Hf3AlN (space group Cmcm) / r2SCAN / Drude plasma energy ħΩ_p 3.94 eV / vF,rms 4.63 ×10⁵ m/s / product of resistivity and mean free path 15.5 ×10⁻¹⁶ Ω m² / smallest intraband plasma frequency 1.89 eV / maximum plasma energy ħω_p 5.64 eV / ρλ product along the best axis 8.19 ×10⁻¹⁶ Ω m²